First-principles data

Crystal & Space group & Functional & Electron effective mass [electron masses] \\
\hline
B4As3P & P-43m & MGGAC & 0.30 \\
Na3CeNp2Se6 & C2/m & r2SCAN+rVV10 & 0.59 \\
Bi2Cu2O2TeSe & P4mm & DFT-r2SCAN & 0.28 \\
tetragonal Sr4GeSe5 & I4, #79 & r2SCAN+rVV10 & 0.44 \\
monoclinic CaVO2(PO4) & P21/c, #14 & DFT-r2SCAN & 19.00 \\
monoclinic C12H9FOS2 & P21, #4 & r2SCAN+rVV10 & 5.60 \\
triclinic C5H15B10IO2 & P-1, #2 & r2SCAN+rVV10 & 7.80 \\
SrCu2SiS4 & I-42m & HISS & 0.47 \\